Calculated properties

SrCa3S4 [P4/mmm], +0.75% uniaxial strain along [110]; BEEF-vdW; strain-induced change in total energy: 0.397 meV per atom; tension-positive uniaxial stress: 0.761 GPa
Sn3Ge12Pb [P3m1], +1% uniaxial strain along [11-20], other dimensions held; PET-OMat-S (machine-learned potential); strain-induced change in total energy: 0.647 meV per atom; tension-positive uniaxial stress: 0.795 GPa
hafnium silicate [F-43m], -2.4% uniaxial strain along [110]; MACE-MPA-0 (machine-learned potential); strain-induced change in total energy: 2.470 meV per atom; tension-positive uniaxial stress: -1.367 GPa
ordered In0.25Ga0.5Al0.25As [Pmm2], +1.6% biaxial strain in the (001) plane; r2SCAN+D3(BJ); strain-induced change in total energy: 4.049 meV per atom; half-trace of the in-plane stress tensor (compression negative): 1.675 GPa
ordered Cs0.5Rb0.5Te [Pmc2_1], -1% biaxial strain in the (001) plane; r2SCAN; strain-induced change in total energy: 0.636 meV per atom; half-trace of the in-plane stress tensor (compression negative): -0.240 GPa
ordered Ba0.75Sr0.25CuO2 [Cm], +3% biaxial strain in the (010) plane; optPBE-vdW (remark: doubtful); strain-induced change in total energy: 13.41 meV per atom
ordered ZnGeP0.5As1.5 [P1], -1% uniaxial strain along [100]; r2SCAN; strain-induced change in total energy: 0.809 meV per atom; tension-positive uniaxial stress: -1.146 GPa
YInAl2N4 [I-4], +1.5% biaxial strain in the (001) plane; PBEsol; strain-induced change in total energy: 1.913 meV per atom; half-trace of the in-plane stress tensor (compression negative): 1.504 GPa
Fe3Ir3Co8 [Cmmm], +3% uniaxial strain along [010], other dimensions held; MACE-MPA-0 (machine-learned potential); strain-induced change in total energy: 8.545 meV per atom; tension-positive uniaxial stress: 7.476 GPa
Pb5S2Se3 [I4/mmm], +3% biaxial strain in the (001) plane; PBEsol; strain-induced change in total energy: 20.72 meV per atom; half-trace of the in-plane stress tensor (compression negative): 3.719 GPa
Hf2Ti3CN4 [I4mm], -3% biaxial strain in the (110) plane, other dimensions held; CHGNet 0.3.0 (machine-learned potential); strain-induced change in total energy: 32.86 meV per atom; half-trace of the in-plane stress tensor (compression negative): -18.08 GPa
In5GaSb5As [P3m1], +0.75% biaxial strain in the (0001) plane; r2SCAN; strain-induced change in total energy: 1.095 meV per atom; half-trace of the in-plane stress tensor (compression negative): 0.729 GPa